Calculated properties

compound & space group & method & remark & result \\
\hline
Li2 O3 Pd2 & P1̄, #2 & DFT-r2SCAN & - & conventional cell volume 157.2 Å³; number of atoms in the cell 14; volume per atom 11.23 Å³ \\
CsCaSbCl6 & P312 & DFT (LDA) & doubtful: it relaxed to a cell whose proportions differ from the given one's by over 8% & conventional cell volume (Z = 1) 281.7 Å³ \\
As2 Cr1 Mn1 & Pmn2₁, #31 & DFT-HSE06 & doubtful: it relaxed to a cell whose proportions differ from the given one's by over 8% & conventional cell volume (Z = 2) 141.8 Å³ \\
epsilon-Cu₃Sn & Pmmn, #59 & DFT-r2SCAN & - & conventional cell volume 112.5 Å³; number of formula units Z 2 \\